DFT results

When hexagonal AlCr2B [No. 194] is calculated with r2SCAN+rVV10, the volume of the unit cell is 89.41 Å³ and the number of formula units Z is 2. We ran SCAN on CuAu-I ordered GaInAs2 and found that its volume of the unit cell (4 atoms) is 101.8 Å³.